With r2SCAN, we obtain for BaCaRuInO6 [F-43m] (on the lattice of BaCaRuAlO6) a net spin moment of 0.30 Bohr magnetons per atom.

Calculations on NF3 [R3m] with r2SCAN yield a net spin moment of 0.00 Bohr magnetons per atom.

Calculations on Y4B [P2/m] with r2SCAN (remark: the magnetic order is undecided) yield a net spin moment of 0.00 Bohr magnetons per atom.

With HSE06, we obtain for TaO2Cl [Cmcm] a net spin moment of 0.00 Bohr magnetons per atom.

With r2SCAN, we obtain for ZrTiCo [P4/nmm] a net spin moment of 0.00 Bohr magnetons per atom.

With r2SCAN+rVV10, we obtain for Cr3As2O8 [P-1] (remark: not the ground state) a net spin moment of 0.92 Bohr magnetons per atom.

With r2SCAN, we obtain for Ba3BN3 [P212121] a net spin moment of 0.00 Bohr magnetons per atom.

Calculations on Ca15Cu16FeO32 [I4/mmm] with r2SCAN+U (remark: the magnetic order is undecided) yield a net spin moment of 0.06 Bohr magnetons per atom.

With r2SCAN+U, we obtain for MnWO3 [R-3] a net spin moment of 0.60 Bohr magnetons per atom.

Calculations on CsRbMgCrH6 [P3m1] (spins alternating (10-11) planes) with r2SCAN+rVV10 yield a net spin moment of 0.00 Bohr magnetons per atom.

With r2SCAN, we obtain for AmMoN3 [C2/c] a net spin moment of 1.20 Bohr magnetons per atom.

With r2SCAN+rVV10, we obtain for K2NaNpCl6 [P21/c] a net spin moment of 0.40 Bohr magnetons per atom.

With r2SCAN, we obtain for Cs2Zn3AcF12 [R-3m] a net spin moment of 0.06 Bohr magnetons per atom.

Calculations on CrAu3 [P63/mmc] (spins 90° spiral) with PBEsol yield a net spin moment of 0.00 Bohr magnetons per atom.

With r2SCAN, we obtain for Sc2Co3Ir3B4 [P6/mmm] (1 + 1 superlattice) a net spin moment of 0.15 Bohr magnetons per atom.

With HSE06, we obtain for tolovkite (IrSbS) [P213] a net spin moment of 0.00 Bohr magnetons per atom.